Calculated properties

Crystal, Space group, System, Theory, Remark, Result
β-Si3N4, -, "magnesium hopping between interstitial positions, doubly positive", RPA+ on HSE06's orbitals, this method missed its lab check, migration energy barrier in the [0 0 1] direction 0.10 eV
CsCdCl2Br, "P4/mmm, No. 123", -, LDA, -, average volume per atom 28.2 A^3/atom